Computed values

Task: estimate the GGA-PBEsol result for tetragonal Sn₂Mn₂Lu in #139 ((100) biaxial strain, ε = -4.5%) (remark: not the ground state).
Answer: unit-cell parameter c 11.12 Å, ρ_calc 8.862 g/cm3, average nearest-neighbor distance 2.688 Å, shortest Sn nearest-neighbour distance 2.544 Å, largest Sn–ligand distance in the first coordination shell 2.689 Å and strain perpendicular to the (100) plane 6.379 %

Task: estimate the r²SCAN result for hexagonal Sn₂CGe in #186 ((101̄0) biaxial strain, ε = -1.2%).
Answer: unit-cell parameter c 13.06 Å, ρ_calc 6.167 g/cm3, average nearest-neighbor distance 2.315 Å, shortest Ge nearest-neighbour distance 2.522 Å, largest Ge–ligand distance in the first coordination shell 2.605 Å and strain perpendicular to the (101̄0) plane 0.871 %

Task: estimate the HSE result for tetragonal BaSe₂S in #113 (ε_[100] = -1%, uniaxial).
Answer: unit-cell parameter c 4.365 Å, ρ_calc 4.845 g/cm3, average nearest-neighbor distance 2.502 Å, shortest S nearest-neighbour distance 2.228 Å, largest S–ligand distance in the first coordination shell 2.228 Å and average transverse strain 0.369 %

Q: What does r²SCAN give for Mn-site Cu (site 2 of 3) in tetragonal Al₄Mn₅Ta in #123 (sublattice concentration 1/20) (remark: doubtful: the cells may be in different spin or electronic states, so their differences needn't come from the stated change)?
A: The unit-cell parameter c is 14.85 Å and the volume change per atom is 2.863 %.

Task: estimate the r²SCAN result for tetragonal GaHgSe₂ in #140 (at p = 6 GPa) (remark: doubtful).
Answer: unit-cell parameter c 6.166 Å and shortest Hg nearest-neighbour distance 3.083 Å

Q: What does HSE give for chalcopyrite AlCuSe₂ in #122 ((100) biaxial strain, ε = +1.5%)?
A: The unit-cell parameter c is 11.20 Å, the ρ_calc is 4.658 g/cm3, the average nearest-neighbor distance is 2.420 Å, the shortest Al nearest-neighbour distance is 2.407 Å, the largest Al–ligand distance in the first coordination shell is 2.409 Å and the strain perpendicular to the (100) plane is -1.703 %.
As measured, unstrained AlCuSe2 (chalcopyrite, I-42d) has a = 5.61, c = 10.92 Å (298 K) and a density of 4.7 g/cm³.